Within GGA-PBEsol, WTi3N4 [P3m1] is found to have a lowest Γ-point phonon frequency excluding acoustic modes (imaginary reported as negative) of 56.99 cm-1. Within r²SCAN, the (111) face of Ni2Ta3Si [No. 227] (terminated by a half layer of Ta over Si) is found to have a WF of 4.3 eV. CaSr2BN3 [No. 123] was studied in r²SCAN shifted to the HSE06 gap, where its ordinary refractive index at 589 nm equals 2.22 and its real part of the refractive index for E ∥ c at 589 nm equals 2.81. amorphous In60Al24Ge16 oxide was studied in r²SCAN+rVV10 (remark: a learned potential made the glass), where its mass density equals 5.689 g/cc, its Young's modulus equals 107 GPa, its ⟨CN_cation⟩ equals 5.18, its avg. bond length equals 2.030 Å and its ΔE_form equals -2.10 eV/atom. Within r²SCAN+rVV10 with HSE06 band edges, orthorhombic BiInO3(010)/antiferroelectric PbZrO3(100) is found to have a valence band step from PbZrO3 to BiInO3 of -1.18 eV. Within r²SCAN, GaBiF6 [No. 148] is found to have an elastic stiffness constant C13 of 19.26 GPa, an elastic stiffness constant C33 of 65.35 GPa, an elastic stiffness constant C44 of 39.22 GPa, a Poisson's ratio νH in the Hill approximation of 0.118, a vL (polycrystal) of 2.914 km/s and a speed of sound (shear waves, polycrystal) of 1.918 km/s. Ar migration by the interstitial mechanism in MoS2 (bulk 2H, charge 0) was studied in r²SCAN (remark: r2SCAN's barrier changed by -0.35 eV from the smaller supercell to the larger, so it may not be converged in the cell's size; this method missed its lab check), where its migration barrier in the (0 0 1) plane equals 1.41 eV. ZnAu2Sc3 [No. 164] was studied in r²SCAN, where its zinc electric field gradient (Vzz) equals -0.81 ×10²¹ V/m², its asymmetry parameter of the electric field gradient at Zn equals 0.00, its abs(CQ) for Zn equals 2.39 MHz and its Zn NQR frequency ν_NQR (highest line) equals 0.716 MHz. Within r²SCAN+rVV10 with HSE06 band edges, a Ta interstitial (Ta_i) in Ta6O19Te2 [No. 176] (remark: further charges may be stable) is found to have a N_unpaired (q = +5) of 0.00, a N_unpaired (q = +4) of 1, a N_unpaired (q = +2) of 1 and a N_unpaired (q = -1) of 0.00. The (010) face of Ta3O7F [No. 65] (16.0-Å-thick slab) was studied in HSE, where its computed band gap Eg equals 3.8 eV. PdK2Br2Cl2 [No. 25] was studied in r²SCAN+rVV10 shifted to the HSE06 gap, where its refractive index at 589 nm for light polarized along a equals 1.65, its refractive index at 589 nm for light polarized along b equals 1.94 and its real part of the refractive index for E ∥ c at 589 nm equals 1.93. TiZr2Hf3Ge3 [No. 38] was studied in MACE-MPA-0 (machine-learned potential), where its bulk modulus B0 equals 137 GPa.